First-principles data

* trirutile Ta₂VO₆, u: 4.0, double counting: following, bands: r2scan, kelvin: 600, wavelength: 633: r2SCAN+DMFT at 600 K with U = 4 eV and no U on the anions computed paramagnetic-state gap in the dynamical mean-field theory calculation of optical properties 1.7 eV, DMFT reflectance at 633 nm 21 %, DMFT-calculated linear absorption coefficient for 633 nm light 3.8 per μm, E(α = 5 μm⁻¹) in DMFT (insulator) 2.0 eV, solar absorptance αs of the 200 nm insulating film (DMFT) 36 %